Computed values

## Ga4LaPt3 in P4/mmm, (001)-oriented surface, top layer Pt, then 2 Ga
DFT-r2SCAN results
work function: 4.65 eV